crystal & space group & case & functional & remark & result \\
\hline
Cu3InTiSe4 & P21/m & - & r2SCAN & - & electron density of states mass 2.6 m_e; effective density of conduction states at 300 K 1.1e+20 per cm³; distance to the next conduction band 0.02 eV; hole mass 0.90 m_e; hole density of states mass 1.9 m_e; effective density of valence states at 300 K 6.5e+19 per cm³ \\
tetragonal YSc2InN4 & I4/mmm & +2% strain applied along the [110] axis & PBEsol on HSE06 bands+SOC & - & electron mobility at 300 K (mean over directions) 202.0 cm²/(V s); electron mobility at 300 K (along the stress) 272.4 cm²/(V s) \\
cubic InAlSn & F-43m & - & r2SCAN & - & states at the Fermi level per eV per atom of its element (In 5s) 0.048; states at the Fermi level per eV per atom of its element (In 5p) 0.22; states at the Fermi level per eV per atom of its element (Al 3p) 0.090; states at the Fermi level per eV per atom of its element (Sn 5s) 0.051; states at the Fermi level per eV per atom of its element (Sn 5p) 0.15 \\
ZrSnTe4 & Cmc21 & - & r²SCAN+rVV10 & - & density 6.23 g/cm³; energy above competing phases 5 meV/atom; cohesive energy 3.89 eV/atom \\
tetragonal Ba2VSi2O8 & P4bm & - & r²SCAN+U & - & quadrupole coupling size (V) 13.2 MHz; highest NQR line (V) 2.83 MHz; field gradient Vzz (Si) 2.96 ×10²¹ V/m²; field gradient's asymmetry (Si) 0.91 \\
rhombohedral CaNiPt2 & R-3m & - & r2SCAN & - & bulk modulus 149 GPa \\
orthorhombic Mo2RuCo5 & Amm2 & - & r2SCAN & doubtful: a missing or small moment may come from starting with too little spin, or none & reflectance at 589 nm 68.53 %; refractive index at 589 nm 5.284; extinction coefficient at 589 nm 5.261 \\
orthorhombic Ga4AlP4As & Imm2 & - & r2SCAN & without LO-TO splitting & top optical phonon 456 cm⁻¹ \\
orthorhombic LiPuO3 & Pnma & - & r²SCAN+U & - & sizes of spin moments (with spin-orbit coupling, Pu) 2.59 μB; net spin moment (with spin-orbit coupling) 2.85 μB per formula unit \\
SrAlSb & Pnma & - & r²SCAN+rVV10 & - & permittivity at 633 nm (ε1) 15; permittivity at 633 nm (ε2) 19 \\
orthorhombic HfTa14Nb & Cmmm & - & r2SCAN & - & nearest neighbours (Ta–Ta) 2.81 Å; nearest neighbours (Hf–Ta) 2.87 Å; nearest neighbours (Ta–Nb) 2.87 Å \\
wurtzite BeTe & P63mc & holes & r²SCAN+SOC & - & Seebeck coefficient at 600 K (doping 1e+18 per cm³) 497 μV/K; Seebeck coefficient at 600 K (doping 1e+19 per cm³) 305 μV/K; Seebeck coefficient at 600 K (doping 1e+20 per cm³) 151 μV/K; Seebeck coefficient at 600 K (doping 1e+21 per cm³) 47 μV/K \\
tetragonal Zr2Si & I4/mcm & 600 K & r2SCAN & - & frequency below which heat is carried (50%) 93 cm-1; frequency below which heat is carried (90%) 130 cm-1 \\
tetragonal LaNiAuSn2 & P4/nmm & - & r2SCAN & - & states at the Fermi level 0.36 per eV per atom \\
monoclinic BaLaAlTe4 & P2_1/m & - & r²SCAN+rVV10 shifted to the HSE06 gap & - & refractive index at long wavelengths 2.71; electronic permittivity 7.34; refractive index at 589 nm 3.06; birefringence at long wavelengths 0.050; birefringence at 589 nm 0.140; onset of direct absorption at 1 per μm 2.34 eV \\
amorphous InGaZnO₄ & - & Ru at an interstitial site (Ruᵢ), mean of the individual site values & HSE06 & this method failed its lab check; a learned potential made the glass; often metastable & transition level above valence band (+2/+1) 3.11 eV; transition level below conduction band (+2/+1) -0.35 eV; transition level above valence band (+1/0) 3.11 eV; transition level below conduction band (+1/0) -0.36 eV; transition level above valence band (+2/0) 3.11 eV; transition level below conduction band (+2/0) -0.35 eV \\
HfTaNb & Imma & - & PET-MAD-S 1.6 (machine-learned potential) & - & energy of formation 0.0 eV per atom \\
tetragonal MgCd4O5 & I4/mmm & - & r2SCAN & has imaginary modes & electronic permittivity 5.19; refractive index 2.28; birefringence 0.039; reflectance below the gap 0.152; electronic polarisability 17.3 Å³ per formula unit; highest polar longitudinal frequency 613 cm-1 \\
monoclinic Ge6As4SbP & Cm & - & PET-OMat-S+D3(BJ) (machine-learned potential) & - & shear modulus (Hill average) 26.92 GPa; Young's modulus (Hill average) 64.89 GPa; highest zone-centre vibration of the computed cell 345.8 cm⁻¹; energy of mixing from Ge3As2P and Ge3As2Sb in the C2/m structure 5.862 meV/atom; Poisson's ratio (Hill average) 0.205 \\
sillenite-type Bi12TiO20 & - & Mn(Ti) & r²SCAN with HSE06 band edges & - & transition level above valence band (+3/+2) 0.47 eV; transition level below conduction band (+3/+2) 3.06 eV; transition level above valence band (+2/+1) 0.81 eV; transition level below conduction band (+2/+1) 2.72 eV; transition level above valence band (+1/-2) 2.28 eV; transition level below conduction band (+1/-2) 1.25 eV \\
Sr2MnNpO6 & P21/c & - & r²SCAN+U & - & energy above hull 3 meV/atom; density 6.69 g/cm³ \\
K2Pb2O3 & I213 & - & HSE06 & - & theoretical band gap 2.4 eV \\
monoclinic Sr2HgO2At2 & C2/m & - & r²SCAN+rVV10 & - & electron mass (at 12° from a) 0.28 m_e; electron mass (at 12° from the normal to the ab plane) 0.36 m_e; electron mass (along b) 0.39 m_e \\
rhombohedral Ti2Ni2Zn3 & R-3m & Mn(Ni), site fraction 1/8 & r2SCAN & - & density of states within about 0.4 eV of the Fermi level 0.510 states/eV per atom \\
rhombohedral Co6Ni8Pt & R-3 & - & r2SCAN & - & field gradient Vzz (Co) 2.63 ×10²¹ V/m²; field gradient's asymmetry (Co) 0.30; quadrupole coupling size (Co) 26.7 MHz; highest NQR line (Co) 5.66 MHz \\
tetragonal Pd2PtSn & P4/mmm & biaxially strained by -4.5% in the (001) plane, cell otherwise fixed & vdW-DF2 & - & mean Fermi velocity 2.200 10⁵ m/s; energy relative to the unstrained cell 66.93 meV/atom; mean in-plane stress, positive in tension -14.59 GPa \\
Au3Pt electrode on amorphous ZrO2 & - & - & r²SCAN with HSE06 band edges & a learned potential made the glass; doubtful & hole barrier 2.843 eV \\
orthorhombic CuAsS & Pmn2_1 & - & PBEsol & - & longitudinal speed of sound in a polycrystal 4.820 km/s; transverse speed of sound in a polycrystal 2.180 km/s; elastic Debye temperature 286.3 K \\
tetragonal Ti3B2 & P4/mbm & - & r2SCAN & - & shear modulus 137 GPa; Young's modulus 327 GPa; Poisson ratio 0.19; density 4.64 g/cm³; hydrostatic bulk modulus 177 GPa; universal anisotropy index 0.10 \\
trigonal TiSi3C4 & P3m1 & - & vdW-DF3-opt1 & - & theoretical widest gap near the Fermi level 0.843 eV; theoretical gap between filled and empty levels 0.843 eV \\
orthorhombic La5Pt2In4 & Pbam & - & r2SCAN & - & net moment 0.0 μB per atom \\
tetragonal HfV2In & P4/mmm & - & PBEsol & not the ground state; doubtful & bulk modulus 141 GPa \\